Computed values

When electrons in AgCuZnSnTe4 in I-4 is calculated with r2SCAN with spin–orbit coupling (remark: The undoped crystal's own electrons and holes change the coefficient by 10 μV/K or more up to 10¹⁹ per cm³ at 300 K, up to 10²⁰ at 600 K and up to 10²⁰ at 900 K, and the second set's often at heavier doping and lower temperature too. Those values hang on the overlap, and on giving electrons and holes the same relaxation time. r2SCAN can close a real gap. HSE06 gives these bands a gap of 0.24 eV), the largest ratio of power factor to scattering time at 300 K is 3.0 ×10¹⁰ W/(m K² s), the largest ratio of power factor to scattering time at 600 K is 10 ×10¹⁰ W/(m K² s) and the largest ratio of power factor to scattering time at 900 K is 19 ×10¹⁰ W/(m K² s).

When Al6IrRuFe4 in I4/mmm is calculated with r²SCAN (remark: doubtful), the bulk modulus is 154 GPa.

When Zn4Y3Ge4 in Immm is calculated with r²SCAN, the electron occupation of the 4d subshell per yttrium atom is 2.4, the Y 4d-band center vs. E_F (occupied states) is -2.52 eV, the electron occupation of the 3d subshell per zinc atom is 9.9, the Zn 3d-band center vs. E_F (occupied states) is -8.14 eV, the electron occupation of the 4s subshell per germanium atom is 1.4 and the Ge 4s-band center vs. E_F (occupied states) is -9.60 eV.

We ran r2SCAN with spin–orbit coupling on Y2GeO5 in C2/c and found that its band gap E_g including spin-orbit coupling (r2SCAN) is 4.81 eV.